Computed values

- iron indium oxide FeInO3 (R32, No. 155): DFT-PBEsol net magnetic moment per f.u. 0.00 μ_B
- Ba2SnTe4 (I-42m): DFT-r2SCAN net magnetic moment per f.u. 0.00 μ_B
- manganese cadmium nitride Mn3CdN (Pm-3m, No. 221): DFT-r2SCAN (remark: the magnetic order is undecided) net magnetic moment per f.u. 10.46 μ_B
- YbHCl (P4/nmm, No. 129): DFT-r2SCAN net magnetic moment per f.u. 0.00 μ_B
- RbCdBr3 (Pnma): r²SCAN+rVV10 net magnetic moment per f.u. 0.00 μ_B
- Ba3SrC6 (Pm): r²SCAN+rVV10 net magnetic moment per f.u. 0.00 μ_B
- iron bromide FeBr3 (R-3c, No. 167): r²SCAN+U+rVV10 net magnetic moment per f.u. 0.00 μ_B
- FeDyO3 orthoferrite: revPBE+D3 (remark: in its own antiferromagnetic order; 4f moments left out) net magnetic moment per f.u. 0.00 μ_B